First-principles data

According to PBEsol, monoclinic Pb$_{3}$S$_{5}$SeSn$_{3}$ (Cm) has a unit cell volume of 615.7 Å³ and a number of formula units Z of 2.
At the PET-OMAD-S (machine-learned potential) level, rhombohedral MgO$_{2}$Zn (R$\bar{3}$m) shows a unit cell volume (hexagonal axes) of 114.4 Å³, a number of formula units Z of 3 and a volume per atom of 9.537 Å³.
According to vdW-DF-cx, NbTe5 (Cmcm) has a unit cell volume (Z = 4) of 719.5 Å³.
According to r2SCAN, monoclinic N$_{2}$OSr$_{4}$ (P2/m) has a unit cell volume (28 atoms) of 657.4 Å³.
At the PBEsol level, MgZn3S2Se2 (R-3m) shows a unit cell volume (hexagonal axes, 24 atoms) of 419.1 Å³.
According to PBE, Li2LaSn (Fm-3m) has a unit cell volume of 347.4 Å³, a number of formula units Z of 4 and a volume per atom of 21.71 Å³.
According to BEEF-vdW, La8Bi2Te4SeS (C2/m) has a unit cell volume (32 atoms) of 1076 Å³.
According to r2SCAN+U, monoclinic La$_{2}$NiO$_{5}$ (Cc) has a unit cell volume (32 atoms) of 412.5 Å³.